Simulation summary

When tetragonal FrNa<sub>2</sub>NbO<sub>4</sub> (space group I-42m) is calculated with DFT (r2SCAN), the magnitude of the O quadrupole coupling constant is 0.844 MHz and the highest pure quadrupole resonance frequency of oxygen is 0.239 MHz.
When orthorhombic MgRhSc<sub>2</sub> (space group Immm) is calculated with DFT (r2SCAN), the magnitude of the Mg quadrupole coupling constant is 5.47 MHz, the highest pure quadrupole resonance frequency of magnesium is 1.55 MHz, the electric field gradient V<sub>zz</sub> at Rh is -19.7 ×10²¹ V/m² and the asymmetry parameter of the electric field gradient at Rh is 0.26.